[SevenNet-l3i5 (machine-learned potential)] Ge3SnO8 (C2/m): unit cell volume = 250.2 Å³, number of atoms in the cell = 24
[GGA-PBEsol] BaGe7As3P9 (P1): unit cell volume = 436.7 Å³, number of formula units Z = 1
[r²SCAN] RhNiCuZn (F-43m): volume of the unit cell (16 atoms) = 195.4 Å³, volume per atom = 12.21 Å³
[r2SCAN+rVV10] NaMg2Bi2 (C2/m): volume of the conventional unit cell = 291.7 Å³, number of atoms in the cell = 10, volume per atom = 29.17 Å³
[GGA-PBE] cubic Laves phase LaIr2: volume of the conventional unit cell = 463.4 Å³, number of atoms in the cell = 24
[r²SCAN] Ti2BN (Cmcm): cell volume = 161.5 Å³, number of formula units Z = 4, volume per atom = 10.09 Å³
[r²SCAN] Ga4As3N (P-43m): unit cell volume = 155.2 Å³, number of formula units Z = 1
[GGA-PBE] NaLiNb2O6 (R3): volume of the unit cell (hexagonal axes) = 370.6 Å³, number of formula units Z = 3, volume per atom = 12.35 Å³
[r2SCAN0] HfMoO4 (P2/c): conventional cell volume (12 atoms) = 140.6 Å³
[HSE] antiperovskite Lu3AlC: conventional cell volume (Z = 1) = 107.7 Å³
[r²SCAN] FeO2 (I-42d): volume of the conventional unit cell (12 atoms) = 178.1 Å³, volume per atom = 14.84 Å³
[r²SCAN] CuAuGa2O4 (P-6m2): conventional cell volume = 91.68 Å³, number of formula units Z = 1, volume per atom = 11.46 Å³
[r²SCAN] Al6PAs5 (P3m1): unit cell volume (Z = 1) = 270.5 Å³, volume per atom = 22.54 Å³
[r2SCAN+SOC] RuIrGeV (P4mm): conventional cell volume = 54.84 Å³, number of formula units Z = 1, volume per atom = 13.71 Å³
[r2SCAN+rVV10] C9H14N3O10S3Sm (P-1): unit cell volume (80 atoms) = 817.6 Å³
[r²SCAN] Ho2LuNi2 (P4/mbm): cell volume V = 208.9 Å³, number of formula units Z = 2, volume per atom = 20.89 Å³
[r²SCAN] AuCu5 (Cmmm): unit-cell volume = 150.2 Å³, number of formula units Z = 2
[r2SCAN+rVV10] KCdAs (Pnma): volume of the conventional unit cell = 304.1 Å³, number of formula units Z = 4, volume per atom = 25.34 Å³
[LDA] TiCu (Amm2): volume of the unit cell (Z = 6) = 161.9 Å³, volume per atom = 13.49 Å³
[SG4] LiMgGaO3 (Imm2): cell volume (Z = 2) = 106.4 Å³
[r²SCAN] Ti5CAs3 (P6_3/mcm): volume of the conventional unit cell (18 atoms) = 255.4 Å³
[LAK] LaIn2BiSe4 (P2/m): unit-cell volume = 264.8 Å³, number of atoms in the cell = 8
[r²SCAN] Dy6Mn23 (Fm-3m): conventional cell volume (116 atoms) = 2057 Å³
[PET-OMat-S (machine-learned potential)] Mg2CoCuN2 (Pmmm): unit cell volume (Z = 1) = 73.98 Å³